First-principles data

[MACE-MPA-0 (machine-learned potential)] AuIn (No. 221): unit-cell volume (Z = 1) = 42.38 Å³
[r2SCAN+D3(BJ)] C18H10Cl2O2Te2 (No. 2): volume of the unit cell = 409.2 Å³, number of atoms in the cell = 34
[r2SCAN] LiAg3O2 (Ibam): unit cell volume (24 atoms) = 335.3 Å³, volume per atom = 13.97 Å³
[Stillinger-Weber (force field)] HgZn3S3Te (No. 8): volume of the conventional unit cell = 369.2 Å³, number of atoms in the cell = 16
[r2SCAN] Hf3ZrAsN4Te (No. 156): volume of the unit cell = 158.5 Å³, number of formula units Z = 1
[PBE] K2NbSbO6 (No. 225): volume of the unit cell (40 atoms) = 519.6 Å³, volume per atom = 12.99 Å³
[HISS] AlB2-type CrB2 (P6/mmm): unit cell volume (Z = 1) = 23.79 Å³
[PBEsol] In3Ga3NP4As (No. 1): unit cell volume = 253.9 Å³, number of formula units Z = 1
[HSE06] InGa3PBi3 (No. 156): unit-cell volume = 243.5 Å³, number of atoms in the cell = 8
[r2SCAN] WTi2Si6 (No. 21): unit cell volume = 246.8 Å³, number of formula units Z = 2
[MACE-MPA-0 (machine-learned potential)] GaPt7 (No. 225): unit-cell volume = 494.7 Å³, number of atoms in the cell = 32, volume per atom = 15.46 Å³
[PBEsol] K3SeH (Pm-3m): conventional cell volume (5 atoms) = 132.2 Å³
[PET-OMat-S+D3(BJ) (machine-learned potential)] AlB5N6 (No. 156): unit cell volume (12 atoms) = 79.19 Å³
[PBE+D3] Al2SiO5 (Cmcm): cell volume V = 299.7 Å³, number of atoms in the cell = 32, volume per atom = 9.366 Å³
[r2SCAN] DyAlGe (No. 63): volume of the conventional unit cell (12 atoms) = 241.1 Å³
[r2SCAN+U+rVV10] KPbVBr6 (No. 163): volume of the unit cell (Z = 2) = 605.0 Å³